Simulation summary

formula, symmetry, system, functional, remark, hole mass (harmonic mean over directions) [m_e], expt.
N3Cl, No. 36, 4 GPa, DFT (LDA), -, 3.637, -
RbPbP, P63mc, -, rSCAN, -, 0.484, -
C4H6N2O4, No. 2, 3 GPa, r2SCAN+D3(BJ)-ATM, doubtful, 3.008, -
Sr2LuPO6, No. 225, -, MS0, -, 1.565, -
CdI2-type YbI2, -, -, DFT (LDA), doubtful, 5.229, -
Bi2Te3, No. 164, -1% (0001) biaxial strain, PBEsol+D3(BJ), -, 0.432, unstrained Bi2Te3 (R-3m): hole mass 0.21 m_e (300 K)
Pb4SnS4Te, I4mm, -, DFT (r2SCAN), -, 0.325, -
Rb3TcO4, No. 121, [100] axis strained uniaxially by +1%, mBJ, doubtful, 8.617, -
In2AlAs3, No. 20, -, mTASK, -, 0.194, -
MgZn4S3Te2, No. 160, -, AM05, -, 0.344, -
CdHgZn2Te4, No. 6, -1.2% (001) biaxial strain, GLLB-SC, -, 0.167, -
Sr2Sc2O5, No. 123, [100] axis strained uniaxially by -1%, SCAN+rVV10, doubtful, 1.163, -